{"formula": "Al2FeTa6", "sg": "P-62m", "xc": "r²SCAN", "volume of the unit cell [Å³]": 149.9, "number of formula units Z": 1}
{"formula": "InRuSc", "sg": "I4mm", "xc": "PBEsol", "volume of the conventional unit cell [Å³]": 105.9, "number of formula units Z": 2}
{"formula": "Co4Fe3Pt", "sg": "P4/mmm", "xc": "MACE-MPA-0 (machine-learned potential)", "unit cell volume (Z = 1) [Å³]": 97.50, "volume per atom [Å³]": 12.19}
{"formula": "NiO4SbTl", "sg": "R-3", "xc": "PBE+U", "cell volume V (hexagonal axes) [Å³]": 731.2, "number of formula units Z": 6, "volume per atom [Å³]": 17.41}
{"formula": "BiO3Sr", "sg": "P2_1/c", "xc": "HSE06", "conventional cell volume [Å³]": 307.2, "number of atoms in the cell": 20}
{"formula": "RbGeS2", "sg": "Pnma", "xc": "r²SCAN", "unit cell volume (Z = 8) [Å³]": 933.1}
{"formula": "MgO6Si2Zn", "sg": "R3", "xc": "PBEsol", "unit-cell volume (hexagonal axes) [Å³]": 267.7, "number of atoms in the cell": 30}
{"formula": "GaLaTe2", "sg": "Pmc2_1", "xc": "HSE06", "cell volume (8 atoms) [Å³]": 234.8, "volume per atom [Å³]": 29.35}
{"formula": "AlInSe3", "sg": "Cc", "xc": "HSEsol", "volume of the conventional unit cell [Å³]": 532.8, "number of atoms in the cell": 20, "volume per atom [Å³]": 26.64}
{"formula": "Nd2Mn2O7", "sg": "Fd-3m", "xc": "r2SCAN+U", "unit-cell volume [Å³]": 1052, "number of formula units Z": 8, "volume per atom [Å³]": 11.96}
{"formula": "CdS3Zn2", "sg": "I-4m2", "xc": "PBEsol", "unit cell volume [Å³]": 251.5, "number of formula units Z": 2}
{"formula": "BiInO3", "sg": "R3c", "xc": "PBEsol", "unit cell volume (hexagonal axes, Z = 6) [Å³]": 430.1, "volume per atom [Å³]": 14.34}
{"formula": "CaMnO3", "sg": "R-3", "xc": "r2SCAN+U", "unit cell volume (hexagonal axes) [Å³]": 345.9, "number of formula units Z": 6}
{"formula": "Pb5SeTe4", "sg": "I4/mmm", "xc": "PET-MAD-S 1.6 (machine-learned potential)", "cell volume [Å³]": 681.3, "number of formula units Z": 2}
{"formula": "Cr4S8Sn", "sg": "F-43m", "xc": "r²SCAN", "unit cell volume [Å³]": 1023, "number of formula units Z": 4}
{"formula": "NbMoSb3Se2S2", "sg": "P-1", "xc": "r2SCAN+D4", "volume of the conventional unit cell [Å³]": 874.1, "number of formula units Z": 4, "volume per atom [Å³]": 24.28}